Simulation summary

FeCuSmBaO<sub>5</sub> (P4mm) was studied in derived from VASP (r2SCAN) and from harmonic phonons (PBEsol), where its harmonic heat capacity per volume at 298 K by PBEsol equals 2.68 MJ/(m³·K). CrLiRb<sub>2</sub>F<sub>6</sub> (Fm-3m) was studied in derived from our DFT code (r2SCAN+U) and from harmonic phonons (PBEsol), where its harmonic heat capacity per volume at 298 K by PBEsol equals 2.67 MJ/(m³·K).